{"formula": "V3S4", "sg": "Pnnm", "xc": "DFT (r2SCAN)", "unit-cell volume (14 atoms) [Å³]": 225.4, "volume per atom [Å³]": 16.10}
{"formula": "CdTl4Sb4Se", "sg": "R3m", "xc": "HSE12s", "unit cell volume (hexagonal axes, Z = 3) [Å³]": 1065}
{"formula": "Hg2SeTe", "sg": "P-4m2", "xc": "PBE+D4", "cell volume [Å³]": 129.2, "number of atoms in the cell": 4}
{"formula": "Fe3Ni", "sg": "Cmmm", "xc": "DFT (r2SCAN)", "unit cell volume [Å³]": 91.92, "number of atoms in the cell": 8}
{"formula": "YSc2GaN", "sg": "P4/mmm", "xc": "DFT (PBEsol)", "cell volume V (Z = 1) [Å³]": 88.96}
{"formula": "LaYScAlO6", "sg": "P-1", "xc": "DFT (r2SCAN)", "unit cell volume [Å³]": 234.2, "number of formula units Z": 2}
{"formula": "AlB4N4P", "sg": "R3m", "xc": "PET-OMat-S (machine-learned potential)", "cell volume (hexagonal axes, Z = 3) [Å³]": 238.9}
{"formula": "Na3Cu2Fe2O8", "sg": "Pm", "xc": "r²SCAN+U", "volume of the unit cell [Å³]": 164.2, "number of atoms in the cell": 15, "volume per atom [Å³]": 10.95}
{"formula": "Cu2NiV3O8", "sg": "C2/m", "xc": "PBE+U", "conventional cell volume (28 atoms) [Å³]": 304.9, "volume per atom [Å³]": 10.89}
{"formula": "Ag2VNbO6", "sg": "Fm-3m", "xc": "DFT (r2SCAN)", "conventional cell volume [Å³]": 458.4, "number of atoms in the cell": 40, "volume per atom [Å³]": 11.46}
{"formula": "Sc2Mn3Zn3Cd", "sg": "Cm", "xc": "DFT (PBEsol)", "cell volume V (18 atoms) [Å³]": 263.8}
{"formula": "VSi5C6", "sg": "P3m1", "xc": "DFT (PBEsol)", "unit cell volume (Z = 1) [Å³]": 126.1}
{"formula": "Mg2Zn4Se2S3Te", "sg": "Cm", "xc": "MACE-MPA-0 (machine-learned potential)", "unit cell volume (Z = 2) [Å³]": 574.6}
{"formula": "HfSnS3", "sg": "Pnma", "xc": "r²SCAN+rVV10", "cell volume [Å³]": 584.8, "number of atoms in the cell": 20}
{"formula": "Cr3Fe3Bi2", "sg": "P-6m2", "xc": "MACE-MPA-0 (machine-learned potential)", "unit cell volume [Å³]": 131.2, "number of formula units Z": 1, "volume per atom [Å³]": 16.39}
{"formula": "Co9InSn2", "sg": "P-3m1", "xc": "DFT (PBEsol)", "unit cell volume [Å³]": 151.1, "number of formula units Z": 1}
{"formula": "CdZnGe2O6", "sg": "R3", "xc": "DFT (r2SCAN)", "volume of the unit cell (hexagonal axes) [Å³]": 318.3, "number of formula units Z": 3}
{"formula": "rhombohedral BiFeO3", "xc": "DFT (r2SCAN)", "remark": "not the ground state", "unit-cell volume (hexagonal axes, 30 atoms) [Å³]": 379.4}
{"formula": "La2Rh3Ni2C4", "sg": "Fmmm", "xc": "DFT (PBE)", "volume of the unit cell [Å³]": 582.1, "number of atoms in the cell": 44}
{"formula": "LiCuIn2S4", "sg": "I-4", "xc": "DFT (PBE)", "volume of the unit cell [Å³]": 360.2, "number of atoms in the cell": 16}
{"formula": "Hf2CN", "sg": "Cm", "xc": "DFT (PBE)", "conventional cell volume [Å³]": 292.8, "number of formula units Z": 6}
{"formula": "PdNiSi", "sg": "P-62m", "xc": "DFT (LDA)", "unit-cell volume [Å³]": 107.9, "number of formula units Z": 3}
{"formula": "zinc-blende SiSn", "xc": "GFN1-xTB (tight binding)", "volume of the unit cell [Å³]": 219.5, "number of atoms in the cell": 8, "volume per atom [Å³]": 27.44}
{"formula": "K2CdSnS4", "sg": "I-42m", "xc": "SevenNet-l3i5 (machine-learned potential)", "unit-cell volume [Å³]": 429.5, "number of atoms in the cell": 16}